DFT results

La5Ni2Sn (I4/mcm, No. 140)
functional: DFT (r2SCAN)
average QTAIM atomic volume of La: 27.2 Å³
average QTAIM atomic volume of Ni: 25.1 Å³
average QTAIM atomic volume of Sn: 41.5 Å³

Hf2S (11-20) (P-3m1, No. 164), 10.3 Å thick film
functional: optB88-vdW
work function Φ: 3.67 eV